DFT results

## TiW2Al5 (P4/mmm)
hybrid DFT (HSE06) results
unit cell volume: 120.9 Å³
number of atoms in the cell: 8

## monoclinic Al10O16Zn (Cm, monoclinic)
DFT (r2SCAN) results
cell volume V (54 atoms): 501.7 Å³

## trigonal AlHSiSr (P3m1, trigonal)
DFT (r2SCAN) results
cell volume V: 76.60 Å³
number of formula units Z: 1

## rhombohedral Ca3O8PSb (R3m, rhombohedral)
SevenNet-0 (machine-learned potential) results
volume of the unit cell (hexagonal axes, 39 atoms): 528.6 Å³

## trigonal CdHg5S5Se (P3m1, trigonal)
DFT (r2SCAN) results
volume of the unit cell: 319.7 Å³
number of formula units Z: 1
volume per atom: 26.64 Å³

## cubic Ba3F8Ra (Pm-3m, cubic)
HISS results
cell volume V: 242.8 Å³
number of formula units Z: 1

## trigonal InN2Sc (P3m1, trigonal)
MACE-MPA-0 (machine-learned potential) results
cell volume: 60.93 Å³
number of atoms in the cell: 4

## HfTiCu (P4/nmm)
DFT (PBEsol) results
unit-cell volume (6 atoms): 98.39 Å³
volume per atom: 16.40 Å³

## monoclinic SnTaTe6Zr (Cm, monoclinic)
optPBE-vdW results
unit-cell volume: 576.8 Å³
number of formula units Z: 2
volume per atom: 32.04 Å³

## orthorhombic C4ScTaW2 (Pnnm, orthorhombic)
DFT (r2SCAN) results
cell volume: 347.2 Å³
number of formula units Z: 4

## triclinic BeI6In2 (P1, triclinic)
DFT (PBEsol) results
volume of the conventional unit cell (Z = 1): 357.3 Å³
volume per atom: 39.70 Å³

## tetragonal AgFGeSe (P4/nmm, tetragonal)
TM results
remark: doubtful: the cell isn't fully relaxed
cell volume V (8 atoms): 135.4 Å³